Simulation summary

Task: estimate the r²SCAN+rVV10 result for orthorhombic CeFr2I4Br2 (space group Imm2).
Answer: computed band gap Eg 0.9 eV